Simulation summary

Q: What does r²SCAN give for IrSmSb [No. 62]?
A: The absorption of a small sphere in water (400 to 700 nm) is 15 μm²/μm³ and the absorption of a small sphere in water (700 to 1350 nm) is 7.4 μm²/μm³.

Q: What does r²SCAN+rVV10 give for ScMgBi2 [R3m]?
A: The absorption of a small sphere in water (400 to 700 nm) is 14 μm²/μm³ and the absorption of a small sphere in water (700 to 1350 nm) is 6.7 μm²/μm³.

Task: estimate the r²SCAN result for Mg12RhCu6 [Im-3].
Answer: absorption of a small sphere in water (400 to 700 nm) 13 μm²/μm³ and absorption of a small sphere in water (700 to 1350 nm) 2.1 μm²/μm³

Task: estimate the r²SCAN result for Ga8In3Ca3 [No. 71].
Answer: absorption of a small sphere in water (400 to 700 nm) 9.9 μm²/μm³ and absorption of a small sphere in water (700 to 1350 nm) 4.3 μm²/μm³

Task: estimate the r²SCAN result for Sc6Si2AsSe3 [No. 12].
Answer: absorption of a small sphere in water (400 to 700 nm) 16 μm²/μm³ and absorption of a small sphere in water (700 to 1350 nm) 5.6 μm²/μm³

Task: estimate the r²SCAN result for Ga3RhBa2 [No. 194].
Answer: absorption of a small sphere in water (400 to 700 nm) 19 μm²/μm³ and absorption of a small sphere in water (700 to 1350 nm) 7.9 μm²/μm³

Q: What does r²SCAN give for WYC2 [No. 62]?
A: The absorption of a small sphere in water (400 to 700 nm) is 14 μm²/μm³ and the absorption of a small sphere in water (700 to 1350 nm) is 6.8 μm²/μm³.

Task: estimate the r²SCAN result for Hf4RuZn3 [P4/mmm].
Answer: absorption of a small sphere in water (400 to 700 nm) 13 μm²/μm³ and absorption of a small sphere in water (700 to 1350 nm) 3.4 μm²/μm³